{"formula": "Fe5Ni2Ir", "sg": "I4/mmm", "xc": "r²SCAN", "absolute value of the spin moment μS at the Ni site (SOC included) [Bohr magnetons]": 0.89, "absolute value of the spin moment μS at the Ir site (SOC included) [Bohr magnetons]": 0.80, "total ms (with SOC) [μB per formula unit]": 17.26}
{"formula": "Ca2MnIrO6", "sg": "P2_1/m, monoclinic", "xc": "r2SCAN+U", "absolute value of the spin moment μS at the Mn site (SOC included) [Bohr magnetons]": 3.35, "absolute value of the spin moment μS at the Ir site (SOC included) [Bohr magnetons]": 0.68, "total ms (with SOC) [μB per formula unit]": 2.15}
{"formula": "CeGdGa2I2", "sg": "P3m1, trigonal", "xc": "r2SCAN+rVV10", "absolute value of the spin moment μS at the Ce site (SOC included) [Bohr magnetons]": 1.03, "absolute value of the spin moment μS at the Gd site (SOC included) [Bohr magnetons]": 7.09}
{"formula": "K4IrO6", "sg": "R-3c, rhombohedral", "xc": "r²SCAN", "absolute value of the spin moment μS at the Ir site (SOC included) [Bohr magnetons]": 0.28, "absolute value of the spin moment μS at the O site (SOC included) [Bohr magnetons]": 0.20, "total ms (with SOC) [μB per formula unit]": 0.89}
{"formula": "CrNi2Pt", "sg": "I-4m2, tetragonal", "xc": "r²SCAN", "absolute value of the spin moment μS at the Cr site (SOC included) [Bohr magnetons]": 2.64, "total ms (with SOC) [μB per formula unit]": 0.14}
{"formula": "TlAg2CuF6", "sg": "P-1", "xc": "r2SCAN+U", "absolute value of the spin moment μS at the Cu site (SOC included) [Bohr magnetons]": 0.78}
{"formula": "YMnIrSi2", "sg": "I-4m2, tetragonal", "xc": "r²SCAN", "absolute value of the spin moment μS at the Mn site (SOC included) [Bohr magnetons]": 3.21}
{"formula": "CoGaSn", "sg": "I4/mmm, tetragonal", "xc": "r²SCAN", "absolute value of the spin moment μS at the Co site (SOC included) [Bohr magnetons]": 0.45}
{"formula": "Ti6CoSb2", "sg": "P-62m, hexagonal", "xc": "r²SCAN", "absolute value of the spin moment μS at the Co site (SOC included) [Bohr magnetons]": 0.39}
{"formula": "CuMgPu2O8", "sg": "Cmmm, orthorhombic", "xc": "r2SCAN+U", "absolute value of the spin moment μS at the Cu site (SOC included) [Bohr magnetons]": 0.62, "absolute value of the spin moment μS at the Pu site (SOC included) [Bohr magnetons]": 1.78}
{"formula": "LiAlCr4Te8", "sg": "F-43m, cubic", "xc": "r2SCAN+rVV10", "absolute value of the spin moment μS at the Cr site (SOC included) [Bohr magnetons]": 3.14, "absolute value of the spin moment μS at the Te site (SOC included) [Bohr magnetons]": 0.13, "total ms (with SOC) [μB per formula unit]": 12.01}
{"formula": "Hf5Au3", "sg": "P4/mmm", "xc": "r²SCAN", "absolute value of the spin moment μS at the Hf site (SOC included) [Bohr magnetons]": 0.00}
{"formula": "Fe2CoPt5", "sg": "Pbam, orthorhombic", "xc": "r²SCAN", "absolute value of the spin moment μS at the Fe site (SOC included) [Bohr magnetons]": 3.46, "absolute value of the spin moment μS at the Co site (SOC included) [Bohr magnetons]": 2.13, "absolute value of the spin moment μS at the Pt site (SOC included) [Bohr magnetons]": 0.40, "total ms (with SOC) [μB per formula unit]": 10.66}
{"formula": "NaTlNpBr6", "sg": "P-31c, trigonal", "xc": "r2SCAN+U", "absolute value of the spin moment μS at the Np site (SOC included) [Bohr magnetons]": 2.84, "total ms (with SOC) [μB per formula unit]": 2.88}
{"formula": "Sr4FeSnO8", "sg": "P4/mmm, tetragonal", "xc": "r2SCAN+U", "absolute value of the spin moment μS at the Fe site (SOC included) [Bohr magnetons]": 3.49, "total ms (with SOC) [μB per formula unit]": 4.00}
{"formula": "Na3PaPu2Se6", "sg": "C2/m", "xc": "r2SCAN+rVV10", "absolute value of the spin moment μS at the Pa site (SOC included) [Bohr magnetons]": 1.01, "absolute value of the spin moment μS at the Pu site (SOC included) [Bohr magnetons]": 4.87, "total ms (with SOC) [μB per formula unit]": 11.61}
{"formula": "SrNpAs2", "sg": "R-3m, rhombohedral", "xc": "r2SCAN+rVV10", "absolute value of the spin moment μS at the Np site (SOC included) [Bohr magnetons]": 3.11, "absolute value of the spin moment μS at the As site (SOC included) [Bohr magnetons]": 0.15}
{"formula": "V2CoPt6", "sg": "Fmmm, orthorhombic", "xc": "r²SCAN", "absolute value of the spin moment μS at the V site (SOC included) [Bohr magnetons]": 1.16, "absolute value of the spin moment μS at the Co site (SOC included) [Bohr magnetons]": 1.96}
{"formula": "U3Tl2Po6", "sg": "C2/m, monoclinic", "xc": "r2SCAN+rVV10", "absolute value of the spin moment μS at the U site (SOC included) [Bohr magnetons]": 2.50}
{"formula": "Ba2ScNpO6", "sg": "Fm-3m", "xc": "r2SCAN+U", "absolute value of the spin moment μS at the Np site (SOC included) [Bohr magnetons]": 1.69}
{"formula": "Ac2Fe2Si2C", "sg": "C2/m", "xc": "r²SCAN", "absolute value of the spin moment μS at the Fe site (SOC included) [Bohr magnetons]": 1.80}
{"formula": "Ra2La2Cu2Ti2O11", "sg": "P4/mmm, tetragonal", "xc": "r²SCAN", "absolute value of the spin moment μS at the Cu site (SOC included) [Bohr magnetons]": 0.49}
{"formula": "CaNpO2(SeO3)2", "sg": "P-1, triclinic", "xc": "r²SCAN", "absolute value of the spin moment μS at the Np site (SOC included) [Bohr magnetons]": 0.73}
{"formula": "MoMn3Pt12", "sg": "P4/mmm", "xc": "r²SCAN", "absolute value of the spin moment μS at the Mo site (SOC included) [Bohr magnetons]": 0.58, "absolute value of the spin moment μS at the Mn site (SOC included) [Bohr magnetons]": 4.10, "total ms (with SOC) [μB per formula unit]": 14.80}